At the HSE06 level, V4SiC2P [P-6m2] shows a density of states within about 0.2 eV of the Fermi energy of 0.365 states/eV per atom.
At the r2SCAN level, ScHfCu [C2/m] shows a site-resolved magnetic moment (Sc) of 0.24 μ_B and a site-resolved magnetic moment (Hf) of 0.12 μ_B.